Simulation summary

Task: estimate the r2SCAN result for Sr3OsN3 [Cmcm].
Answer: computed energy band gap 0.0 eV

Q: What does HSE06 give for O replacing N adjacent to a vacancy on the B sublattice (ON–VB) in c-BN (remark: v_B(-3) may not be converged)?
A: The complex binding energy for (O(N)–V(B)) (q = -2) formed from O(N) (q = +1) + V(B) (q = -3) (positive = bound) is 4.15 eV.

Q: What does r2SCAN give for Hf3TcRu2 intermetallic [P4/mmm]?
A: The interband ε2 at 3 eV is 19 and the interband ε2 at 5 eV is 14.

Q: What does r2SCAN give for iron nickel germanide (Fe3Ni12Ge) [P4/mmm]?
A: The shear modulus is 103 GPa, the E-modulus is 265 GPa, the negative ratio of transverse to axial strain is 0.29, the crystallographic density Dx is 8.98 g/cc, the bulk modulus B is 211 GPa and the universal anisotropy factor AU is 0.70.

Task: estimate the r2SCAN result for InAsF6 [R-3].
Answer: ε∞ 2.57, real part of the refractive index 1.60, birefringence magnitude 0.015, reflectance in the transparent region below the gap 0.054, electronic polarisability 9.92 Å³ per formula unit and highest LO frequency of the IR-active modes 714 cm^-1

Task: estimate the r²SCAN+D3(BJ) result for Mg2S4Si [P-3m1] (+1% strain applied along the [11-20] axis).
Answer: hole effective mass (harmonic mean over directions) 2.091 mₑ

Q: What does PBEsol give for titanium zirconium tin carbide (TiZrSnC) [P63mc]?
A: The lowest ω_opt(Γ) (< 0 if imaginary) is 68.78 cm^-1, the ab-plane electron-phonon resistivity at 300 K is 13.16 micro-ohm cm, the phonon resistivity ρph parallel to c at T = 300 K is 27.39 micro-ohm cm, the λep is 0.293 and the electron mean free path at 300 K is 9.734 nm.

Q: What does HSE06 with r²SCAN's spin-orbit shift give for 1L-InSe/1L-MoO3 (remark: unreliable, as it has next to no gap)?
A: The computed band gap Eg of the bottom layer is 3.037 eV and the computed band gap Eg of the top layer is 2.388 eV.